First-principles data

Task: estimate the hybrid DFT (HSE06) result for TiCl3 in P-1.
Answer: calculated E_g (1L) 2.70 eV